RbAgSe4 in P2_12_12_1 | r2SCAN+rVV10 | total magnetic moment: 0.00 μB/formula unit
Sn4O(PO4)2 in I4_1/a | r2SCAN+rVV10 | total magnetic moment: 0.00 μB per formula unit
IrO3F in P21/c | r2SCAN+rVV10 | magnetic moment: 0.00 μB per formula unit
Zn4In3N5F2 in I-4m2 | r2SCAN+rVV10 | total magnetic moment: 0.00 μB/formula unit
CaAs2O6 in P-31m | optB86b-vdW | total magnetic moment: 0.00 μB per formula unit
Y4HgMo3O16 in P2/c | r2SCAN | net magnetic moment: 0.00 μB/formula unit
NaBe4As3 in P4/mmm | PBE | magnetic moment: 0.00 μB/formula unit
ZrRuTe in F-43m | PBE | total spin moment: 0.00 μB per formula unit
HfNb2O7 in I4mm | r2SCAN+rVV10 | magnetic moment: 0.00 μB per formula unit
Fe3Co2Ni in P-3m1 | WC | magnetic moment: 12.33 μB per formula unit
CaAg2O4 in I4_1/a | r2SCAN | net moment per formula unit: 0.00 μB
LaLuSeS2 in Pnma | r2SCAN | total spin moment: 0.00 μB/formula unit
HgMnTe2 in P3m1 | PBEsol (remark: not the ground state) | magnetic moment per formula unit: 4.95 μB
Sc3ZrN4 in I4/mmm | r2SCAN | total magnetic moment per formula unit: 0.00 μB
BaCaMnCoO5 in I4/mmm | vdW-DF2 (remark: another spin order may be lower) | magnetic moment: 6.36 μB/formula unit
Fe5AlB4 in Pmmm | r2SCAN | total spin moment: 10.07 μB per formula unit
KTlFeCl5 in C2/c | r2SCAN+U+rVV10 | net magnetic moment: 0.00 μB per formula unit
Mn2FePtNi4Pd4 in P1 | PBEsol (remark: another spin order may be lower) | total spin moment: 14.42 μB/formula unit
MnS2 in Pnnm | r2SCAN | total magnetic moment per formula unit: 3.01 μB
PtS in P4_2/mmc | HSE06 | net magnetic moment: 0.00 μB/formula unit
CsAg2VSeS3 in P1 | r2SCAN+rVV10 | total magnetic moment: 0.00 μB/formula unit
CoCu2 in I4/mmm | r2SCAN (remark: another spin order may be lower) | total spin moment: 1.74 μB per formula unit
InAsTe3 in C2/m | HSE06 | magnetic moment: 0.00 μB per formula unit
La5Sb3 in P6_3/mcm | r2SCAN (remark: the magnetic order is undecided) | total spin moment per formula unit: 1.73 μB
PNH3I3 in P1 | optB86b-vdW | total magnetic moment: 0.00 μB per formula unit
Mn3CoNi4 in P4/mmm | OFR2 (remark: another spin order may be lower) | magnetic moment: 8.81 μB/formula unit
NiCuP in F-43m | r2SCAN | magnetic moment per formula unit: 0.00 μB
Li4(CN2)S in P4/mmm | r2SCAN+rVV10 | net magnetic moment: 0.00 μB/formula unit
delafossite YCuO2 in R-3m | r2SCAN | total magnetic moment: 0.00 μB per formula unit
Ba7Gd2O10 in R-3m | r2SCAN | magnetic moment: 0.00 μB/formula unit
IrTl2SbO8 in Cmmm | r2SCAN (remark: another spin order may be lower) | total spin moment per formula unit: 1.91 μB
Y4Ga4O11 in P1 | r2SCAN+rVV10 | magnetic moment: 0.00 μB per formula unit